First-principles data

compound; space group; functional; result
hexagonal Zn₂PtMg₃Y₃; P6̄2m; r²SCAN; resistivity times mean free path along worst axis 22.9 ×10⁻¹⁶ Ω m²
SrPd4SbP2; P4/mmm; r²SCAN; resistivity times mean free path along worst axis 15.2 ×10⁻¹⁶ Ω m²
monoclinic Co₂NdB₂; P2₁/c; r²SCAN; resistivity times mean free path along worst axis 51.5 ×10⁻¹⁶ Ω m²
tetragonal AlRh₄Y₂Ge₃; P4̄m2; r²SCAN; resistivity times mean free path along worst axis 18.6 ×10⁻¹⁶ Ω m²
orthorhombic WTa; Imma; r²SCAN; resistivity times mean free path along worst axis 11.0 ×10⁻¹⁶ Ω m²
MgNiIr4Ga2; P4/mmm; r²SCAN; "resistivity times mean free path along worst axis 19.2 ×10⁻¹⁶ Ω m²; spin polarisation of current 54 %"
Zr3Ru2Si4; C2/m; r²SCAN; resistivity times mean free path along worst axis 41.7 ×10⁻¹⁶ Ω m²
monoclinic Al₂Ag₅; C2/m; r²SCAN; resistivity times mean free path along worst axis 10.6 ×10⁻¹⁶ Ω m²